Simulation summary

Crystal & Space group & Functional & Remark & Result \\
\hline
orthorhombic RbRhF5 & Imma & r2SCAN shifted to the HSE06 gap & - & computed absorption onset energy minus bandgap 0.66 eV; photon energy at which the direct absorption coefficient reaches 10 μm⁻¹ 3.38 eV; direct contribution to the absorption coefficient at 589 nm 0.00 per μm; ideal solar cell efficiency η (thickness L = 0.5 μm, direct absorption) 2.2 % \\
rhombohedral ZnAuF6 & R-3 & r2SCAN shifted to the HSE06 gap & - & computed absorption onset energy minus bandgap 0.25 eV; photon energy at which the direct absorption coefficient reaches 10 μm⁻¹ 2.49 eV; direct contribution to the absorption coefficient at 589 nm 0.00 per μm; ideal solar cell efficiency η (thickness L = 0.5 μm, direct absorption) 12.0 % \\
monoclinic Cs2Cd2SeS2 & C2/m & r2SCAN+rVV10 shifted to the HSE06 gap & - & computed absorption onset energy minus bandgap 0.38 eV; photon energy at which the direct absorption coefficient reaches 10 μm⁻¹ 3.44 eV; direct contribution to the absorption coefficient at 589 nm 0.81 per μm; ideal solar cell efficiency η (thickness L = 0.5 μm, direct absorption) 16.5 % \\
orthorhombic NbC2H6SeCl5 & Cmc21 & r2SCAN+rVV10 shifted to the HSE06 gap & - & computed absorption onset energy minus bandgap 0.07 eV; photon energy at which the direct absorption coefficient reaches 10 μm⁻¹ 2.77 eV; direct contribution to the absorption coefficient at 589 nm 0.00 per μm; ideal solar cell efficiency η (thickness L = 0.5 μm, direct absorption) 8.5 % \\
orthorhombic LaMnInS3 & Pnma & r2SCAN shifted to the HSE06 gap & - & computed absorption onset energy minus bandgap 0.08 eV; photon energy at which the direct absorption coefficient reaches 10 μm⁻¹ 2.64 eV; direct contribution to the absorption coefficient at 589 nm 0.00 per μm; ideal solar cell efficiency η (thickness L = 0.5 μm, direct absorption) 18.5 % \\
monoclinic Na4Pu3MoN8 & Cm & r2SCAN shifted to the HSE06 gap & - & computed absorption onset energy minus bandgap 0.09 eV; photon energy at which the direct absorption coefficient reaches 10 μm⁻¹ 0.46 eV; direct contribution to the absorption coefficient at 589 nm 18 per μm; ideal solar cell efficiency η (thickness L = 0.5 μm, direct absorption) 6.0 % \\
Tl2HgSnBr4 & C2/m & r2SCAN+rVV10 shifted to the HSE06 gap & - & computed absorption onset energy minus bandgap 0.20 eV; photon energy at which the direct absorption coefficient reaches 10 μm⁻¹ 3.29 eV; direct contribution to the absorption coefficient at 589 nm 0.00 per μm; ideal solar cell efficiency η (thickness L = 0.5 μm, direct absorption) 15.1 % \\
monoclinic Mg2MnTiN4 & P2/m & r2SCAN shifted to the HSE06 gap & - & computed absorption onset energy minus bandgap 0.75 eV; photon energy at which the direct absorption coefficient reaches 10 μm⁻¹ 2.52 eV; direct contribution to the absorption coefficient at 589 nm 0.32 per μm; ideal solar cell efficiency η (thickness L = 0.5 μm, direct absorption) 14.1 % \\
monoclinic IrPS & P21/c & r2SCAN shifted to the HSE06 gap & - & computed absorption onset energy minus bandgap 0.40 eV; photon energy at which the direct absorption coefficient reaches 10 μm⁻¹ 2.81 eV; direct contribution to the absorption coefficient at 589 nm 0.00 per μm; ideal solar cell efficiency η (thickness L = 0.5 μm, direct absorption) 9.7 % \\
orthorhombic CuMg30VO32 & Pmmm & r2SCAN+U shifted to the HSE06 gap & - & computed absorption onset energy minus bandgap 0.01 eV; photon energy at which the direct absorption coefficient reaches 10 μm⁻¹ 3.23 eV; direct contribution to the absorption coefficient at 589 nm 0.00 per μm; ideal solar cell efficiency η (thickness L = 0.5 μm, direct absorption) 3.5 % \\
monoclinic Li2LaCeS4 & P2/m & r2SCAN shifted to the HSE06 gap & - & computed absorption onset energy minus bandgap 0.14 eV; photon energy at which the direct absorption coefficient reaches 10 μm⁻¹ 5.14 eV; direct contribution to the absorption coefficient at 589 nm 0.00 per μm; ideal solar cell efficiency η (thickness L = 0.5 μm, direct absorption) 5.5 % \\
orthorhombic RbFe2Te3 & Cmcm & r2SCAN+rVV10 shifted to the HSE06 gap & - & computed absorption onset energy minus bandgap 0.16 eV; photon energy at which the direct absorption coefficient reaches 10 μm⁻¹ 1.77 eV; direct contribution to the absorption coefficient at 589 nm 31 per μm; ideal solar cell efficiency η (thickness L = 0.5 μm, direct absorption) 27.8 % \\
trigonal BiNiAtO6 & P-31c & r2SCAN+U shifted to the HSE06 gap & - & computed absorption onset energy minus bandgap 0.19 eV; photon energy at which the direct absorption coefficient reaches 10 μm⁻¹ 1.54 eV; direct contribution to the absorption coefficient at 589 nm 22 per μm; ideal solar cell efficiency η (thickness L = 0.5 μm, direct absorption) 27.4 % \\
Cs2RbAs & P63/mmc & r2SCAN+rVV10 shifted to the HSE06 gap & - & computed absorption onset energy minus bandgap 0.38 eV; photon energy at which the direct absorption coefficient reaches 10 μm⁻¹ 1.44 eV; direct contribution to the absorption coefficient at 589 nm 30 per μm; ideal solar cell efficiency η (thickness L = 0.5 μm, direct absorption) 10.7 % \\
Li4Sn3S8 & R-3m & r2SCAN shifted to the HSE06 gap & - & computed absorption onset energy minus bandgap 0.71 eV; photon energy at which the direct absorption coefficient reaches 10 μm⁻¹ 3.45 eV; direct contribution to the absorption coefficient at 589 nm 0.058 per μm; ideal solar cell efficiency η (thickness L = 0.5 μm, direct absorption) 10.0 % \\
orthorhombic lithium superoxide (LiO2) & Pbca & r2SCAN shifted to the HSE06 gap & - & computed absorption onset energy minus bandgap 0.14 eV; photon energy at which the direct absorption coefficient reaches 10 μm⁻¹ 2.25 eV; ideal solar cell efficiency η (thickness L = 0.5 μm, direct absorption) 21.8 % \\
NbWO5 & C2/c & r2SCAN+U shifted to the HSE06 gap & - & computed absorption onset energy minus bandgap 1.34 eV; photon energy at which the direct absorption coefficient reaches 10 μm⁻¹ 2.87 eV; direct contribution to the absorption coefficient at 589 nm 0.36 per μm; ideal solar cell efficiency η (thickness L = 0.5 μm, direct absorption) 15.4 % \\
FrBiSe2 & R-3m & r2SCAN+rVV10 shifted to the HSE06 gap & - & computed absorption onset energy minus bandgap 0.63 eV; photon energy at which the direct absorption coefficient reaches 10 μm⁻¹ 2.43 eV; direct contribution to the absorption coefficient at 589 nm 0.56 per μm; ideal solar cell efficiency η (thickness L = 0.5 μm, direct absorption) 14.1 % \\
monoclinic Cs3Sm2BiTe6 & C2/m & r2SCAN+rVV10 shifted to the HSE06 gap & 4f levels left out & computed absorption onset energy minus bandgap 0.33 eV; photon energy at which the direct absorption coefficient reaches 10 μm⁻¹ 2.87 eV; direct contribution to the absorption coefficient at 589 nm 0.00 per μm; ideal solar cell efficiency η (thickness L = 0.5 μm, direct absorption) 6.0 % \\
orthorhombic RhPS & Pca21 & r2SCAN shifted to the HSE06 gap & - & computed absorption onset energy minus bandgap 0.33 eV; photon energy at which the direct absorption coefficient reaches 10 μm⁻¹ 2.66 eV; direct contribution to the absorption coefficient at 589 nm 0.00 per μm; ideal solar cell efficiency η (thickness L = 0.5 μm, direct absorption) 10.1 % \\
SrLaCoFeO6 & Cm & r2SCAN+U shifted to the HSE06 gap & - & computed absorption onset energy minus bandgap 0.82 eV; photon energy at which the direct absorption coefficient reaches 10 μm⁻¹ 1.72 eV; direct contribution to the absorption coefficient at 589 nm 43 per μm; ideal solar cell efficiency η (thickness L = 0.5 μm, direct absorption) 11.8 % \\
monoclinic Tl2InPu3O12 & C2 & r2SCAN shifted to the HSE06 gap & - & computed absorption onset energy minus bandgap 0.03 eV; photon energy at which the direct absorption coefficient reaches 10 μm⁻¹ 2.22 eV; direct contribution to the absorption coefficient at 589 nm 0.00 per μm; ideal solar cell efficiency η (thickness L = 0.5 μm, direct absorption) 19.4 % \\
trigonal Cs2CuVCl6 & P-3m1 & r2SCAN+U+rVV10 shifted to the HSE06 gap & - & computed absorption onset energy minus bandgap 0.07 eV; photon energy at which the direct absorption coefficient reaches 10 μm⁻¹ 2.64 eV; direct contribution to the absorption coefficient at 589 nm 2.7 per μm; ideal solar cell efficiency η (thickness L = 0.5 μm, direct absorption) 17.6 % \\
hexagonal YVO3 & P63cm & r2SCAN+U shifted to the HSE06 gap & - & computed absorption onset energy minus bandgap 0.04 eV; photon energy at which the direct absorption coefficient reaches 10 μm⁻¹ 3.01 eV; direct contribution to the absorption coefficient at 589 nm 0.00 per μm; ideal solar cell efficiency η (thickness L = 0.5 μm, direct absorption) 14.7 % \\